DFT results

DFT-r2SCAN gives Na2ScInSi4O12 (C2) an energy above hull of 2 meV/atom, a cohesive energy of 5.96 eV/atom and a density of 3.67 g/cm³.
DFT-PBEsol predicts that Ta2W2Al (I4/mmm) has a density of states within about 0.2 eV of the Fermi level of 0.767 states/eV per atom, a shear modulus (Hill average) of 89.30 GPa, a Young's modulus (Hill average) of 236.0 GPa, an elastic constant C11 of 304.6 GPa, an elastic constant C12 of 204.3 GPa and an elastic constant C13 of 156.5 GPa.
DFT-r2SCAN predicts that Sr2Mg3Ga (R-3m) has a colour CIELAB (L*) of 86, a colour CIELAB (a*) of -1, a colour CIELAB (b*) of 13 and a colour CIELAB (C*) of 13.
r²SCAN+rVV10 gives K3ZrS3 (C2/m) a formation energy of -1.52 eV/atom.
TM predicts that HfZrSiP (P-6m2) has a formation energy of -1.02 eV/atom.
DFT-r2SCAN gives Y5HfRh6 (Immm) a reflectance (450 nm) of 32 %, a reflectance (550 nm) of 43 %, a reflectance (633 nm) of 52 % and a reflectance (650 nm) of 54 %.
DFT-r2SCAN gives ZnGeO3 (C2/c) (at 600 K) a lattice thermal conductivity of 2.3 W/(m K), an isotopically pure lattice thermal conductivity of 2.3 W/(m K), a lattice thermal conductivity in 100 nm grains of 2.0 W/(m K), a lattice thermal diffusivity of 0.69 mm²/s, an isochoric heat capacity of 3.39 MJ/(m³ K) and a heat capacity weighted anharmonic linewidth percent of frequency of 5.8.
r²SCAN+rVV10 and r²SCAN gives spinel Lu2CdSe4 a mean longitudinal polar phonon of 24 meV.
DFT-r2SCAN predicts that Pd5B (P21/c) has a density of 10.84 g/cm³, an energy above competing phases of -3 meV/atom, a cohesive energy of 4.66 eV/atom and a states at Fermi level of 0.31 per eV per atom.
DFT-r2SCAN gives NASICON-type CaTi4(PO4)6 a bulk over shear modulus of 1.31, a longitudinal sound speed of 6.93 km/s, a transverse sound speed of 4.26 km/s, a mean sound speed of 4.70 km/s, a Debye temperature of 598 K and a minimum lattice thermal conductivity of 1.6 W/(m K).
DFT-r2SCAN gives HfNiCuZn (F-43m) a nearest neighbours (Hf–Cu) of 2.63 Å, a nearest neighbours (Hf–Ni) of 2.63 Å and a nearest neighbours (Ni–Zn) of 2.63 Å.
r²SCAN+rVV10 with HSE06 band edges predicts that a S_O center in Cd(CH4N2S)2(SCN)2·2H2O (P-1) (in equilibrium with the phases into which the crystal would decompose) (remark: further charges may be stable) has a formation energy with Fermi level in mid gap of 0.55 eV.